{"compound": "Ba₂OI₂", "space_group": "Ibam", "method": "r2SCAN+rVV10 and r2SCAN", "vibrational frequency with the highest IR intensity [cm⁻¹]": 282, "IR intensity of the most intense mode [km/mol]": 746, "total intensity of the IR-active modes [km/mol]": 1817, "highest polar longitudinal optical phonon frequency [cm⁻¹]": 383}